Calculated properties

r²SCAN+rVV10 gives Fddd silver sulfate (001) deposited on Fm-3m calcium fluoride (111) a work of separation of 0.55 J/m², a shortest distance across of 2.25 Å and an interface dipole of 0.61 eV.
r²SCAN+rVV10 gives Pm-3m Ni3Ge(111) on R-3m Sr3V2O8(0001) (remark: this method failed a lab check: work of separation) a work of separation of 0.63 J/m².
r²SCAN+rVV10 predicts that Im-3m niobium(110) deposited on P21/m vanadium pentoxide (001) (remark: this method failed a lab check: work of separation) has a work of separation of 3.74 J/m².
r²SCAN+rVV10 predicts that Re(0001) on TaC(110) (rock salt structure) has a work of separation of 5.80 J/m², a work of adhesion (at most twice the metal's surface energy) of 5.80 J/m², a contact angle of 36 degrees and a spacing of 2.07 Å.
r²SCAN+rVV10 gives Pm-3m Ca3BiN(100) deposited on I4/mmm Sr4P2O(001) a work of separation of 0.988 J/m², a shortest distance across of 2.36 Å and an interface dipole of 0.213 eV.
r²SCAN+rVV10 predicts that Pnma yttrium scandate (100) deposited on P21/c lanthanum tantalate (100) has a work of separation of 1.52 J/m², a shortest distance across of 2.30 Å and an interface dipole of 0.728 eV.
r²SCAN+rVV10 gives P4132 Ta3Al2C(110) on Fm-3m Al(110) a work of separation of 3.24 J/m², a shortest distance across of 2.62 Å and a contact potential of -0.116 eV.
r²SCAN+rVV10 predicts that Fd-3m Ca2Ta2O7(110) on F-43m GaP(110) has a work of separation of 0.86 J/m², a shortest distance across of 1.96 Å and an interface dipole of -0.88 eV.
r²SCAN+rVV10 predicts that I41/amd tin(110) deposited on Cmcm silver copper sulfide (010) (remark: this method failed a lab check: work of separation) has a work of separation of 0.872 J/m².
r²SCAN+rVV10 predicts that F-43m gallium nitride (100) deposited on Pmn21 Te2SO7(010) has a work of separation of 0.89 J/m², a shortest distance across of 2.07 Å and an interface dipole of 1.67 eV.
r²SCAN+rVV10 predicts that Fd-3m Si(110) on F-43m CdTe(110) has a work of separation of 1.32 J/m², a shortest distance across of 2.48 Å and an interface dipole of 0.81 eV.
r²SCAN+rVV10 predicts that F-43m aluminum arsenide (100) deposited on C2/m alumina(100) has a work of separation of 0.758 J/m², a shortest distance across of 1.88 Å and an interface dipole of 1.64 eV.
r²SCAN+rVV10 predicts that P63/mmc Zr2InN(0001) on F-43m BN(110) (remark: this method failed a lab check: work of separation) has a work of separation of 2.94 J/m².
r²SCAN+rVV10 predicts that osmium(0001) on top of tungsten trioxide (−101) (remark: this method failed a lab check: a work of adhesion's change between two substrates) has a work of separation of 0.830 J/m², a work of adhesion (at most twice the metal's surface energy) of 0.827 J/m² and a contact angle of 141 degrees.
r²SCAN+rVV10 gives P-1 Nb2Se9(010) deposited on R-3m Ba2NF(01-12) a work of separation of 1.13 J/m² and a shortest distance across of 1.81 Å.
r²SCAN+rVV10 predicts that Pnma nickel germanide (001) deposited on Fm-3m holmium nitride (100) (remark: this method failed a lab check: work of separation) has a work of separation of 1.76 J/m².
r²SCAN+rVV10 predicts that Im-3m chromium(100) deposited on Cmcm hafnium disilicide (010) has a work of separation of 3.57 J/m², a shortest distance across of 2.39 Å and a contact potential of -1.60 eV.
r²SCAN+rVV10 predicts that P63/mmc Al5C3N(0001) on P21/c SrBiO3(011) has a work of separation of 1.01 J/m², a shortest distance across of 1.80 Å and an interface dipole of 0.982 eV.
r²SCAN+rVV10 predicts that Fm-3m NdSe(100) on P-3m1 TiSe2(0001), fit 2 has a work of separation of 1.58 J/m², a shortest distance across of 2.86 Å and a contact potential of -2.97 eV.
r²SCAN+rVV10 gives P41212 tellurium dioxide (110) deposited on P-3m1 thulium oxysulfide (0001) a work of separation of 0.76 J/m², a shortest distance across of 2.23 Å and an interface dipole of -0.32 eV.
r²SCAN+rVV10 gives nickel(111) on top of lithium metasilicate (100) (remark: this method failed a lab check: a work of adhesion's change between two substrates) a work of separation of 0.63 J/m², a work of adhesion (at most twice the metal's surface energy) of 0.63 J/m² and a contact angle of 138 degrees.
r²SCAN+rVV10 predicts that Cmcm zirconium disilicide (001) deposited on Pnma BiCuS2(100) (remark: this method failed a lab check: work of separation) has a work of separation of 1.29 J/m².
r²SCAN+rVV10 gives Pnma yttrium chromite (001) deposited on Pm-3m strontium titanate (110) a work of separation of 3.30 J/m², a shortest distance across of 1.90 Å and an interface dipole of -0.166 eV.
r²SCAN+rVV10 gives Fd-3m LuIr2(110) deposited on Fm-3m sodium sulfide (110), coincidence cell 2 (remark: this method failed a lab check: work of separation) a work of separation of 1.47 J/m².